formula, space group, method, result
ReO3-type WO3, -, PBE+rVV10L, cell volume V 56.10 Å³; number of formula units Z 1; volume per atom 14.02 Å³
AuAlSTe, "I2_12_12_1, orthorhombic", DFT (PBEsol), unit cell volume (16 atoms) 394.8 Å³
HfNiTi2Si4, "Pm, monoclinic", mBEEF, unit cell volume (8 atoms) 118.9 Å³
YRh2Ge2, I4/mmm, DFT (r2SCAN), unit cell volume (Z = 2) 174.0 Å³
EuAu5, "P6/mmm, hexagonal", MACE-MPA-0 (machine-learned potential), volume of the unit cell 130.6 Å³; number of formula units Z 1; volume per atom 21.76 Å³
B2 TaRu, Pm-3m, RPBE, volume of the unit cell 32.44 Å³; number of atoms in the cell 2
FeReVO6, "P4_2nm, tetragonal", PBE+U, unit cell volume 202.7 Å³; number of atoms in the cell 18; volume per atom 11.26 Å³
In5GaSe4S2, "Cm, monoclinic", SevenNet-l3i5+D3(BJ) (machine-learned potential), cell volume V 666.5 Å³; number of formula units Z 2; volume per atom 27.77 Å³
AgAlS2, "P3m1, trigonal", DFT (r2SCAN), unit cell volume (4 atoms) 73.40 Å³
Fe3Ni3Sb4, Pm, r²SCAN+rVV10, unit cell volume 1310 Å³; number of atoms in the cell 80; volume per atom 16.38 Å³
NaAu4Hg2, R-3m, DFT (PBE), unit cell volume (hexagonal axes) 467.2 Å³; number of atoms in the cell 21
Sr2Ti2O5, "P4/mmm, tetragonal", r²SCAN+U, cell volume V 118.0 Å³; number of formula units Z 1